Calculated properties

Formula & Space group & System & Method & Result \\
\hline
MgFeIn4 & Pmma & - & r2SCAN & nearest-neighbour Fe–In distance 2.65 Å; nearest-neighbour Mg–Fe distance 2.82 Å \\
C15H6BrF4N & P-1 & - & r²SCAN+rVV10 & C 2p orbital occupancy per atom 2.6; centre of gravity of the occupied C 2p states with respect to the top of the valence band -5.29 eV; H 1s orbital occupancy per atom 0.7; centre of gravity of the occupied H 1s states with respect to the top of the valence band -5.97 eV; N 2p orbital occupancy per atom 3.5; centre of gravity of the occupied N 2p states with respect to the top of the valence band -3.48 eV \\
alpha-quartz SiO2 & P3221 & C on O's site next to C on O's site & HSE06 & association energy for C$_\text{O}^{0}$ + C$_\text{O}^{0}$ -> (C$_\text{O}$-C$_\text{O}$)$^{0}$ (positive if bound) 4.72 eV; association energy for C$_\text{O}^{-1}$ + C$_\text{O}^{0}$ -> (C$_\text{O}$-C$_\text{O}$)$^{-1}$ (positive if bound) 3.90 eV \\
tetragonal Au$_{7}$AgSr$_{2}$ & P$\bar{4}$m2 & - & r2SCAN & reflectivity for light of wavelength 450 nm 40 %; reflectivity for light of wavelength 550 nm 53 %; reflectivity for light of wavelength 633 nm 53 %; reflectivity for light of wavelength 650 nm 55 % \\